DFT results

| crystal | symmetry | case | method | remark | result |
|---|---|---|---|---|---|
| calcium silver tungsten sulfide (CaAg2WS4) | P-1, #2 | - | r²SCAN | - | cell volume per atom 20.9 Å3/atom |
| barium platinum titanium oxide (Ba4PtTi2O10) | Cmce, #64 | at 600 K | r²SCAN | - | κ_lat 1.3 W/(m K); isotopically pure lattice thermal conductivity 1.3 W/(m K); κL at 100 nm grain size 1.2 W/(m K); phonon thermal diffusivity 0.48 mm²/s; volumetric heat capacity at constant volume 2.61 MJ/(m³ K); heat-capacity-weighted relative anharmonic linewidth (% of phonon frequency) 6.4 |
| HoTe(100) on top of Si(100) | - | - | r2SCAN+rVV10 | - | d_min (film–substrate) 2.86 angstrom; interfacial dipole shift -1.45 eV |
| K3SnBi2 intermetallic | Cmcm, #63 | wavelength: 1064, thickness: 10 | r2SCAN+rVV10 | - | a* (+ red, − green) 0.00; colour coordinate b* 1; C* 1; solar absorptivity of a planar surface 33 %; daylight transmittance at a film thickness of 10 nm 79 %; bandwidth of hyperbolic dispersion 2.41 eV |
| silver indium chloride (AgInCl4) | I-4, #82 | on the lattice of NaInCl4 | PBEsol | without LO-TO splitting | highest optical phonon frequency at Γ 313 1/cm |
| FePt6Zn | P4/mmm | - | r²SCAN | - | net magnetization 0.60 Bohr magnetons per atom |
| titanium nickel germanide (Ti2NiGe2) | P21/m, #11 | - | r²SCAN | - | theoretical density 6.76 g/cm^3; formation energy ΔEcp relative to the most competing phases 139 meV/atom; E_coh per atom 4.93 eV per atom; DOS at EF 0.59 per eV per atom |
| Rb3TiF7 | P4/mbm | - | r²SCAN | - | hole Fröhlich parameter αh 23.4; effective longitudinal optical phonon frequency 30 meV |
| Li3Ti3Ir3SnSi2 | Imm2, #44 | - | r2SCAN+D3(BJ)-ATM | - | max. Γ phonon freq. (computed cell) 493.2 1/cm; energy of mixing ΔE_mix (reference states: LiTiIrSn and LiTiIrSi, both in space group F-43m) 12.95 meV/atom |
| LN-type ZnSnO3(0001) surface | - | top layer a half-occupied layer of Sn, then Zn, from the bulk band edges | HSE06 | - | surface ionization potential 7.41 eV |
| Sr2LaAgSe4 | P2/m | - | r2SCAN + spin-orbit coupling | - | bandgap (r2SCAN, SOC included) 1.27 eV |
| Ba2AgIn7 intermetallic | C222, #21 | Sn(In) defect (site 1 of 5), 1 in 21 | r2SCAN+SOC | doubtful: it includes the strain energy of another functional's geometry | ΔE_sub 0.15 eV |
| Y4Ir7Sn6 | Im-3m | - | r²SCAN | - | incompressibility 151 GPa |
| SmZnPO | R-3m, #166 | at 300 K | r²SCAN | - | lattice thermal conductivity κL of an individual 100 nm crystallite along the a axis 6.0 W/(m K); phonon thermal conductivity in the b direction inside one 100 nm grain 6.0 W/(m K); κL ∥ c (within one 100 nm grain) 2.6 W/(m K) |
| interface of BaZrxSn1−xO3 (x = 0.5) with SrZrO3, pseudomorphic on BaZr0.5Sn0.5O3(001) | - | - | a dielectric-dependent hybrid + spin-orbit coupling | this method failed a lab check: barrier for electrons | ΔEc (SrZrO3 relative to BaZr0.5Sn0.5O3) -0.590 eV |
| RbAgC2 | P4/mmm | - | PBEsol | - | static dielectric constant 6.1 |